Crystal & Space group & Theory & Result \\
\hline
Sr2LaZn2As4 & C2/m & r2SCAN+rVV10 & unit-cell volume 443.2 Å³; number of atoms in the cell 18 \\
tetragonal Cd4 S2 Se1 Te1 & I$\bar{4}$2m, tetragonal & SevenNet-l3i5 (machine-learned potential) & unit-cell volume 470.7 Å³; number of formula units Z 2 \\
rhombohedral N1 Pd1 Zr2 & R3m, rhombohedral & HSE & unit-cell volume (hexagonal axes, Z = 3) 186.3 Å³ \\
rhombohedral Ag3 Au2 & R$\bar{3}$m, rhombohedral & EAM (force field) & unit-cell volume (hexagonal axes, Z = 3) 252.5 Å³; volume per atom 16.83 Å³ \\
monoclinic Ba5 O2 S4 Sr1 & C2/m, monoclinic & r²SCAN & unit-cell volume 679.5 Å³; number of formula units Z 2 \\
Ta4Co7Ag & R-3m & MACE-MPA-0 (machine-learned potential) & unit-cell volume (hexagonal axes) 480.7 Å³; number of atoms in the cell 36 \\
hexagonal Ga1 Mg1 Pd2 & P6$_{3}$/mmc, hexagonal & MACE-MPA-0 (machine-learned potential) & unit-cell volume (Z = 2) 137.4 Å³ \\
tetragonal Al1 As3 B2 & I$\bar{4}$m2, tetragonal & GGA-PBEsol & unit-cell volume (Z = 2) 197.5 Å³ \\
trigonal Al1 As1 In2 N2 & P3m1, trigonal & GGA-PBEsol & unit-cell volume 201.5 Å³; number of atoms in the cell 12; volume per atom 16.79 Å³ \\
cubic Ag12 Ga1 Pd12 Sr12 Zn8 & Pm$\bar{3}$m, cubic & r²SCAN & unit-cell volume 970.6 Å³; number of atoms in the cell 45; volume per atom 21.57 Å³ \\
cubic O6 Pb1 Sr2 Ti1 & Fm$\bar{3}$m, cubic & GGA-PBEsol & unit-cell volume (40 atoms) 534.4 Å³ \\
tetragonal Al1 Y2 & I4/mcm, tetragonal & MACE-MPA-0 (machine-learned potential) & unit-cell volume (Z = 4) 332.9 Å³; volume per atom 27.74 Å³ \\